Computed values

At the PW91 level, monoclinic Pb₆SSe₅ [C2/m, No. 12] shows a unit cell volume (24 atoms) of 719.3 Å³. According to GGA-PBEsol, theta-TaN [P6̄m2, No. 187] has a conventional cell volume (Z = 1) of 21.26 Å³. At the r²SCAN level, L12 CoNi₃ [Pm3̄m, No. 221] shows a conventional cell volume of 42.60 Å³ and a number of atoms in the cell of 4. According to r²SCAN, orthorhombic TiNbOs [Cmcm, No. 63] has a unit-cell volume of 189.5 Å³, a number of atoms in the cell of 12 and a volume per atom of 15.79 Å³. At the PET-OMAD-S (machine-learned potential) level, SrAg2Te2 [I4/mmm] shows a unit cell volume of 265.6 Å³ and a number of formula units Z of 2. At the r²SCAN level, trigonal InGaN₂ [P3m1, No. 156] shows a volume of the unit cell of 54.03 Å³, a number of atoms in the cell of 4 and a volume per atom of 13.51 Å³. According to r²SCAN, monoclinic Cu₃SnP₇ [P2₁/m, No. 11] has a cell volume V (Z = 2) of 388.3 Å³ and a volume per atom of 17.65 Å³. According to r²SCAN+rVV10, BaNi2Zn9 [I41/amd] has a volume of the conventional unit cell (Z = 4) of 745.4 Å³. According to SevenNet-l3i5 (machine-learned potential), CsCl-type TaMo has a unit-cell volume of 33.85 Å³ and a number of atoms in the cell of 2. According to GGA-PBE, Gd7O3N5 [Cm] has a unit-cell volume of 484.8 Å³, a number of formula units Z of 2 and a volume per atom of 16.16 Å³. At the r²SCAN level, orthorhombic ScPd₂Si₂ [Cmc2₁, No. 36] shows a unit cell volume (Z = 4) of 320.0 Å³. According to r²SCAN+rVV10, monoclinic Rb₃K₂US₆ [C2/m, No. 12] has a cell volume V (24 atoms) of 737.8 Å³.